Simulation summary

monoclinic MgSbF<sub>5</sub> [P2<sub>1</sub>/c] by r2SCAN → rms vibrational amplitude of magnesium along a single axis at T = 0 K 0.052 Å, rms vibrational amplitude of antimony along a single axis at T = 0 K 0.036 Å, rms vibrational amplitude of fluorine along a single axis at T = 0 K 0.068 Å
monoclinic Cd<sub>5</sub>HgS<sub>4</sub>Se<sub>2</sub> [C2] by PET-OMat-S+D3(BJ) (machine-learned potential) → G<sub>Hill</sub> 17.99 GPa, Young's modulus E in the Hill approximation 44.83 GPa, Γ-point frequency of the computational cell's topmost phonon branch 317.3 1/cm, enthalpy of mixing ΔH<sub>mix</sub> from the C2 end members Hg<sub>3</sub>S<sub>2</sub>Se and Cd<sub>3</sub>S<sub>2</sub>Se 7.912 meV per atom, Voigt-Reuss-Hill Poisson ratio ν<sub>VRH</sub> 0.246, polycrystalline longitudinal sound velocity 2.904 km/s